According to r2SCAN+U+rVV10, tetragonal BaFeI$_{4}$ (space group I4$_{1}$22) has a principal EFG component V$_{zz}$ at the I site of 24.2 ×10²¹ V/m², an asymmetry parameter of the electric field gradient at I of 0.51, an I quadrupolar coupling constant C$_{Q}$ (absolute value) of 403 MHz and a frequency of the uppermost I NQR line of 115 MHz.

According to DD-RSH-CAM, a hydrogen-site vacancy in tetragonal Ba$_{2}$YHO$_{3}$ (space group P4/nmm) has a (0/+) charge transition level above the VBM of 3.91 eV, a (0/+) charge transition level below the CBM of 1.90 eV, a (-/0) charge transition level above the VBM of 4.66 eV and a (-/0) charge transition level below the CBM of 1.15 eV.

According to DFT (r2SCAN), SrZnPdF6 (space group P312) has a maximum phonon frequency of 447 cm-1, a highest zone-center longitudinal optical phonon frequency of 447 cm-1, a centroid of the phonon DOS of 230 cm-1, a Θ$_{D}$ from the first moment of the phonon DOS of 441 K, a largest gap in the phonon spectrum of 36 cm-1 and a phonon zero-point energy E$_{ZP}$ of 42.8 meV/atom.

At the r2SCAN+rVV10 level, AuGaTe3 (space group P-1) shows a bulk/shear modulus ratio of 2.03, a longitudinal elastic wave velocity (v$_{l}$) of 2.33 km s⁻¹, a v$_{t}$ of 1.27 km s⁻¹, an average elastic wave velocity v$_{m}$ of 1.42 km s⁻¹, a Debye temperature of 136 K and a theoretical minimum κ$_{L}$ of 0.28 W/(m K).

According to DFT (r2SCAN), tetragonal Sc$_{2}$ZrSn (space group P4/mmm) has an absorptive part of the interband relative permittivity at 0.5 eV of 61, an absorptive part of the interband relative permittivity at 0.75 eV of 45, an absorptive part of the interband relative permittivity at 1 eV of 33, an absorptive part of the interband relative permittivity at 1.25 eV of 22, an absorptive part of the interband relative permittivity at 1.5 eV of 18 and an absorptive part of the interband relative permittivity at 2 eV of 11.

At the DFT (r2SCAN) level, orthorhombic TiRuGe (space group Ima2) shows an equilibrium crystal shape (ECS) elongation of 1.02, an equilibrium morphology flatness of 1.11, a relative area of the most exposed facet family in the Wulff construction of 38 %, an area-averaged γ of the equilibrium crystal shape (ECS) of 2.01 J/m2, a 5 nm particle formation energy of -0.487 eV/atom and an ECS sphericity of 0.95.

At the DFT (r2SCAN) level, Ba2Pd3Zn (space group Pmm2) (remark: metallic, and in good metals electrons carry most of the heat) shows a bulk/shear modulus ratio of 2.77, a longitudinal elastic wave velocity (v$_{l}$) of 3.36 km s⁻¹, a v$_{t}$ of 1.66 km s⁻¹, an average elastic wave velocity v$_{m}$ of 1.86 km s⁻¹, a Debye temperature of 187 K and a theoretical minimum κ$_{L}$ of 0.42 W/(m K).

According to DFT (r2SCAN), tetragonal YZrAs$_{2}$ (space group P4/mmm) has a bare conduction-electron plasma energy E$_{p}$ of 4.81 eV, a smallest principal value of unscreened ħω_p of 4.67 eV, a lowest plasmon frequency of 17.35 eV, an absorptance averaged over the solar spectrum in the opaque limit of 55 %, a light transmittance τ$_{v}$ of a 10 nm layer of 43 % and an energy width ΔE of the hyperbolic window of 0.00 eV.